Computed values

## Al6As2InP5 in Imm2, no. 44
DFT-PBEsol results
unit-cell volume (28 atoms): 610.0 Å³

## ReSe4Ti in Cmmm, no. 65
DFT-PBEsol results
cell volume V (Z = 2): 250.7 Å³
volume per atom: 20.89 Å³

## MgMnO2 in R-3m, no. 166
PET-OMat-S (machine-learned potential) results
remark: not the ground state
unit-cell volume (hexagonal axes): 126.7 Å³
number of formula units Z: 3

## germanium(II) telluride (GeTe) in P6_3/mmc, no. 194
rev-vdW-DF2 results
volume of the conventional unit cell: 109.9 Å³
number of formula units Z: 2

## LaSbS2Br2 in P21/c
r2SCAN+rVV10 results
unit cell volume (48 atoms): 1355 Å³

## As2In6P3Sb in P31m, no. 157
GFN1-xTB (tight binding) results
unit cell volume (Z = 1): 337.4 Å³

## CGeSi14 in P-42m
AM05 results
conventional cell volume (Z = 1): 301.9 Å³

## Nb9Se in C2/m, no. 12
r2SCAN+rVV10 results
unit cell volume: 713.2 Å³
number of atoms in the cell: 40
volume per atom: 17.83 Å³

## caesium lead chloride (CsPbCl3) in R3m, no. 160
DFT-PBEsol results
cell volume (hexagonal axes, Z = 3): 531.9 Å³
volume per atom: 35.46 Å³

## B4Cr2V in Immm, no. 71
DFT-r2SCAN results
unit cell volume (Z = 2): 114.4 Å³
volume per atom: 8.170 Å³

## Lu2N3OTa in Immm, no. 71
DFT-HSE06 results
cell volume (Z = 2): 184.4 Å³

## ZnY2SiN4 in I-42m
DFT-r2SCAN results
unit cell volume: 225.8 Å³
number of atoms in the cell: 16
volume per atom: 14.11 Å³

## BaSr2Ti3O9 in P4/mmm
PET-OMAD-S (machine-learned potential) results
volume of the unit cell: 180.5 Å³
number of atoms in the cell: 15
volume per atom: 12.03 Å³

## AsCaNaO4 in Pnma, no. 62
DFT-r2SCAN results
conventional cell volume (Z = 4): 397.9 Å³

## LiBO2 in I-42d
DFT-r2SCAN results
unit-cell volume (Z = 4): 114.2 Å³
volume per atom: 7.140 Å³

## Ag2In2LaMg in P-3m1, no. 164
DFT-r2SCAN results
cell volume V (Z = 1): 143.2 Å³

## Co6Ge4SiSn in P6/mmm, no. 191
MACE-MPA-0 (machine-learned potential) results
unit cell volume: 168.3 Å³
number of formula units Z: 1

## B2Ru5Sc2Zn in P4/mbm, no. 127
DFT-r2SCAN results
cell volume V: 260.8 Å³
number of atoms in the cell: 20
volume per atom: 13.04 Å³

## Al6As3PSb2 in Cm, no. 8
PBE+D4 results
volume of the conventional unit cell (Z = 2): 584.6 Å³
volume per atom: 24.36 Å³

## Ag3P11 in Cm
DFT-r2SCAN results
unit cell volume (Z = 2): 575.1 Å³

## Ca2In3Sn in Pmm2
DFT-r2SCAN results
cell volume V (6 atoms): 161.4 Å³

## Mg2PbSe3 in C2/m, no. 12
DFT-HSE06 results
unit cell volume (Z = 2): 279.9 Å³
volume per atom: 23.33 Å³

## CaCu2Ge2Sc in P-3m1, no. 164
DFT-HSE06 results
conventional cell volume: 111.0 Å³
number of atoms in the cell: 6
volume per atom: 18.50 Å³

## Tl2Mg(CO3)2 in R-3m
r2SCAN+rVV10 results
unit cell volume (hexagonal axes): 444.5 Å³
number of atoms in the cell: 33
volume per atom: 13.47 Å³

## Sc4In3N7 in C2/m
DFT-r2SCAN results
volume of the unit cell (28 atoms): 333.8 Å³

## mercury(II) selenide (HgSe) in P4_2/mnm, no. 136
DFT-r2SCAN results
conventional cell volume (8 atoms): 249.1 Å³

## Pd6S5Te in R32, no. 155
PET-OMAD-S (machine-learned potential) results
unit cell volume (hexagonal axes): 599.5 Å³
number of formula units Z: 3

## Mg2O6SiSn in R3, no. 146
MACE-MPA-0 (machine-learned potential) results
unit cell volume (hexagonal axes): 310.5 Å³
number of formula units Z: 3

## Ge7Si in Pmm2, no. 25
DFT-PBEsol results
volume of the unit cell: 180.6 Å³
number of formula units Z: 1

## AsGa2In2P3 in Cmm2, no. 35
DFT-PBE results
unit cell volume: 388.1 Å³
number of atoms in the cell: 16

## SSe4Zn5 in P3m1, no. 156
DFT-r2SCAN results
unit-cell volume: 442.2 Å³
number of formula units Z: 2

## GaInSb2 in Cm, no. 8
DFT-PBEsol results
unit cell volume: 754.8 Å³
number of formula units Z: 6
volume per atom: 31.45 Å³